{"compound": "C14H12MnN2O4S", "space_group": "P-1", "method": "r2SCAN+rVV10", "calculated E_gap [eV]": 1.55}
{"compound": "marcasite-type RuN2", "method": "optB88-vdW", "lowest q = 0 optical phonon frequency ν_opt (minus sign if imaginary) [cm⁻¹]": 187.3}
{"compound": "Y5Sb4P", "space_group": "I4/mmm", "method": "r2SCAN+rVV10", "plasma energy ħω_p [eV]": 1.83, "RMS Fermi velocity [×10⁵ m/s]": 5.79, "ρλ [×10⁻¹⁶ Ω m²]": 88.6, "lowest Drude plasma frequency [eV]": 1.80, "maximum Drude plasma frequency [eV]": 1.90, "ρ_0λ along the best axis [×10⁻¹⁶ Ω m²]": 84.5}
{"compound": "ZrSeTe", "space_group": "I212121", "method": "PET-OMat-S (machine-learned potential)", "cell volume per atom [Å³ per atom]": 38.2}
{"compound": "Ca3Pt4Ga4", "space_group": "I-43m", "method": "r2SCAN", "first-neighbor distance r(Pt–Ga) [Å]": 2.37, "first-neighbor distance r(Ca–Ga) [Å]": 3.15}
{"compound": "La4YIn", "space_group": "P21/m", "method": "r2SCAN", "avg. Bader charge (La) [e]": 0.28, "avg. Bader charge (Y) [e]": 0.67, "avg. Bader charge (In) [e]": -1.80}
{"compound": "amorphous HfAlLaTiOx (Hf:Al:La:Ti = 48:25:16:11)", "method": "r2SCAN+rVV10", "remark": "a learned potential made the glass", "mean Born effective charge of aluminum [e]": 2.95, "mean Born effective charge of hafnium [e]": 4.85, "mean Born effective charge of lanthanum [e]": 4.23, "mean Born effective charge of oxygen [e]": -2.37, "mean Born effective charge of titanium [e]": 4.58}
{"compound": "KGaThCl6", "space_group": "P-31c", "method": "HSE06", "calculated minimum direct band gap [eV]": 4.66, "calculated fundamental gap including spin–orbit effects [eV]": 4.63, "calculated direct gap E_g,dir with spin-orbit coupling included [eV]": 4.67}
{"compound": "BaAuIn2Si", "space_group": "I4mm", "method": "MS2", "ΔE_f [eV atom⁻¹]": -0.45}
{"compound": "KPbPu2Cl8", "space_group": "P2/m", "method": "r2SCAN+U", "magnitude of m_s(Pu) with SOC [μ_B]": 4.96, "total m_s (with SOC) [μB per formula unit]": 10.70}
{"compound": "chromium(110)/scandium oxide (110)", "method": "r2SCAN+rVV10 with HSE06 band edges", "Schottky barrier to the conduction band [eV]": 1.41}
{"compound": "FeGaSn", "space_group": "F-43m", "method": "r2SCAN", "remark": "not the ground state; doubtful; without LO-TO splitting", "highest-frequency Γ mode without LO–TO splitting [cm⁻¹]": 206}